Computed values

compound	symmetry	theory	result
YRh4Ge2	#62	r²SCAN	energy above hull 0.0 meV/atom; cohesive energy 5.60 eV/atom; states at Fermi level 0.37 per eV per atom; unenhanced Sommerfeld coefficient 6.16 mJ/(mol K²); density 9.86 g/cm³
Sc2IrAgC	P4/mmm	r²SCAN	energy above hull 90 meV/atom; cohesive energy 5.73 eV/atom; states at Fermi level 0.20 per eV per atom; unenhanced Sommerfeld coefficient 2.35 mJ/(mol K²); density 8.16 g/cm³; formation energy with spin-orbit coupling -0.600 eV/atom
Zr3Se4	#65	r²SCAN	energy above hull 89 meV/atom; cohesive energy 5.37 eV/atom; states at Fermi level 0.56 per eV per atom; unenhanced Sommerfeld coefficient 9.24 mJ/(mol K²); density 6.24 g/cm³
Ba2InBiP	P21/m	r2SCAN+rVV10	energy above hull 83 meV/atom; cohesive energy 3.58 eV/atom; states at Fermi level 0.51 per eV per atom; unenhanced Sommerfeld coefficient 6.00 mJ/(mol K²); density 5.59 g/cm³; formation energy with spin-orbit coupling -0.940 eV/atom